DFT results

Calculations on B3 BeTe (carriers: holes) with full matrix elements in PBEsol, on HSE06's bands yield a μ_p (full-matrix-element calculation) of 780 cm2/V·s.